First-principles data

[r2SCAN] Mo2Al (P-3m1): volume of the unit cell = 45.95 Å³, number of formula units Z = 1, volume per atom = 15.32 Å³
[LDA] Cs2LiSbBr6 (Fm-3m): unit-cell volume (Z = 4) = 1242 Å³
[HSE06] Sn4Au2Pd (R-3m): volume of the conventional unit cell (hexagonal axes) = 482.1 Å³, number of atoms in the cell = 21
[vdW-DF2] Al2W5Ti (P-4m2): cell volume = 131.7 Å³, number of atoms in the cell = 8, volume per atom = 16.46 Å³
[vdW-DF2] chalcopyrite LiGaTe2 (I-42d): unit cell volume (Z = 4) = 529.9 Å³
[r2SCAN] BiPd6Mg4Sb (C2/m): volume of the conventional unit cell (Z = 2) = 408.9 Å³
[r2SCAN] YLaLiNaTe4 (P2/m): volume of the conventional unit cell (8 atoms) = 254.9 Å³
[r2SCAN] WHfS4 (P-4m2): unit cell volume (6 atoms) = 111.6 Å³, volume per atom = 18.60 Å³
[r2SCAN] Y3SbO6 (R-3): volume of the unit cell (hexagonal axes, Z = 6) = 910.7 Å³, volume per atom = 15.18 Å³
[MACE-MPA-0 (machine-learned potential)] PbSnMo6 (Pm-3): unit cell volume (8 atoms) = 134.6 Å³, volume per atom = 16.83 Å³
[HSE06] ZnAl2Mo3V6 (Immm): volume of the unit cell (24 atoms) = 333.7 Å³, volume per atom = 13.90 Å³
[MACE-MPA-0 (machine-learned potential)] ordered In0.6Ga0.4P0.4As0.6 (Cm): unit cell volume (20 atoms) = 518.9 Å³
[PBEsol] zincblende AlAs (F-43m): volume of the conventional unit cell = 183.4 Å³, number of formula units Z = 4, volume per atom = 22.92 Å³
[SevenNet-l3i5+D3(BJ) (machine-learned potential)] ordered Hf0.25Zr0.75Se2 (R-3m): unit cell volume (hexagonal axes, 36 atoms) = 902.3 Å³
[AM05] Ru2FeSn (Fm-3m): cell volume (16 atoms) = 233.9 Å³
[PET-OMat-S+D3(BJ) (machine-learned potential)] ullmannite-type IrSbS: unit cell volume = 219.9 Å³, number of atoms in the cell = 12